When Ca8 H1 (Fm3̄m, cubic) is calculated with r2SCAN meta-GGA, the average volume per atom is 37.0 A^3/atom.

We ran DFT (PBEsol) on LaPdSb (P63mc) and found that its average volume per atom is 24.4 A^3/atom.

We ran HSE06 hybrid DFT on B2 Pd1 S4 (I4/m, tetragonal) and found that its theoretical lowest direct bandgap is 2.68 eV.

We ran DFT (PBE) on LiSc2Ag (Fm-3m) and found that its calculated density is 4.20 g/cm^3, its signed distance to the hull of all other phases (positive above) is 62 meV/atom, its cohesive energy of the solid is 3.19 eV atom⁻¹ and its DOS at EF is 0.79 per eV per atom.

We ran r²SCAN, of the electrons alone, at long wavelengths on Cu3 S2 Tl1 (C2/m, monoclinic) and found that its refractive index n is 3.395 and its birefringence Δn is 0.218.

When Al2 Co1 Mn1 (P4/mmm, tetragonal) is calculated with r2SCAN meta-GGA, the average volume per atom is 12.4 A^3/atom.

We ran r2SCAN meta-GGA on Br1 Eu1 F4 Y1 (I4/mmm, tetragonal) (remark: the magnetic order is undecided) and found that its net spin moment is 1.00 μB per atom.

When Au1 In1 Pd1 Sn1 (P3m1, trigonal) is calculated with DFT (PBEsol), the average volume per atom is 20.8 A^3/atom.

We ran r2SCAN meta-GGA on Zr2TiPdSi4 (Pm) (+3% uniaxial strain along [001]) and found that its lattice parameter a is 5.269 Å, its b-axis lattice constant is 3.689 Å, its length of lattice vector c is 6.795 Å, its calculated density is 5.677 g/cm^3, its average distance from each atom to its closest neighbor is 2.563 Å and its minimum distance from Si to its nearest neighbors is 2.486 Å.

When hexagonal potassium hexafluoromanganate is calculated with DFT (PBE), the calculated density is 2.91 g/cm^3, the signed distance to the hull of all other phases (positive above) is -53 meV/atom and the cohesive energy of the solid is 4.11 eV atom⁻¹. Measurements on it find a density of 2.93 g/cm³ (hexagonal, pycnometry).

When CdBe4Te5 (I-4) is calculated with r²SCAN, of the electrons alone, at long wavelengths, the refractive index n is 2.667 and the birefringence Δn is 0.014.

We ran DFT (PBEsol) on Hf5 Ni1 Sb3 (P6₃/mcm, hexagonal) and found that its average linear CTE at room temperature from full quasi-harmonic PBEsol calculations is 10.5 10⁻⁶/K, its PBEsol percentage of the other modes' thermal expansion cancelled at room temperature by phonons that stiffen on expansion is 0.0 % and its mean linear CTE mismatch vs 8 × 10⁻⁶/K (300–1000 K, PBEsol) is 2.4 10⁻⁶/K.

When zinc-blende boron phosphide is calculated with DFT (PBEsol), the VRH Poisson's ratio is 0.134, the hardness (Vickers, empirical estimate) is 24.77 GPa, the longitudinal sound velocity vl (polycrystalline) is 11.36 km/s, the transverse elastic wave velocity in the polycrystal is 7.383 km/s and the θD from the mean sound velocity is 1067 K. In experiments on it, the Poisson's ratio is 0.19, the Vickers hardness is 33 GPa (indentation) and the Debye temperature is 985 K.

We ran HSE06 hybrid DFT on ordered Hf₀.₅Zr₀.₅O₂ (P4̄m2, tetragonal) and found that its ΔEf is -3.58 eV atom⁻¹.

When Br1 F8 Nb1 (C2, monoclinic) is calculated with r²SCAN+rVV10, the calculated density is 3.36 g/cm^3, the signed distance to the hull of all other phases (positive above) is 13 meV/atom and the cohesive energy of the solid is 3.92 eV atom⁻¹.

We ran DFT (PBEsol) on cubic barium fluoride and found that its arithmetic mean of the Voigt and Reuss shear moduli is 25.63 GPa, its Hill-averaged Young's modulus is 67.52 GPa, its elastic stiffness constant C11 is 94.99 GPa, its elastic stiffness constant C12 is 44.94 GPa and its elastic stiffness constant C44 is 26.04 GPa. In experiments on BaF2 (Fm-3m), the shear modulus is 25.5 GPa (298 K, Hill average of single-crystal elastic constants, ultrasonic), the Young's modulus is 66.03 GPa (surface modulus of uncoated optical substrate), the C11 is 91.22 GPa (cubic, single crystal, 293 K), the C12 is 40 GPa (CaF2 type, single crystal, 298 K) and the C44 is 25.3 GPa (frankdicksonite, single crystal, 298 K).

We ran r2SCAN meta-GGA on fluorite-type mercury(II) fluoride and found that its lowest optical phonon frequency is 192 cm⁻¹ and its negative-permittivity bandwidth in the 30–330 cm⁻¹ range is 138 cm⁻¹.

We ran DFT (PBEsol) on table salt (-0.8% uniaxial strain along [110]) and found that its lowest ω_opt(Γ) (< 0 if imaginary) is 170.5 cm⁻¹.

We ran r2SCAN meta-GGA on GdV2Fe4Ga6 (Immm) and found that its average volume per atom is 15.0 A^3/atom.

We ran DFT (PBEsol) on Cd2 K1 (Imma, orthorhombic) and found that its ξ_clean is 2234 nm, its product λ⟨ω²⟩ of EPC constant and mean square phonon frequency is 31 meV², its λL (clean limit) is 55 nm and its Allen–Dynes logarithmic average frequency is 6.6 meV.

When Fe1 K1 Se2 (P2₁/c, monoclinic) (transition: Néel) is calculated with r²SCAN fit to orders, mean field, the T_N^MF (total-energy mapping) is 1997 K.

We ran r2SCAN meta-GGA on LiCuZrS3 (Cmc21) and found that its calculated density is 3.78 g/cm^3, its signed distance to the hull of all other phases (positive above) is 7 meV/atom and its cohesive energy of the solid is 4.71 eV atom⁻¹.

We ran r2SCAN meta-GGA on C1 N3 Zr4 (P4/mmm, tetragonal) and found that its DOS within ~0.2 eV of EF is 0.309 states/eV per atom.

We ran r2SCAN meta-GGA on HfOsAs (P-62m) and found that its K0 is 224 GPa.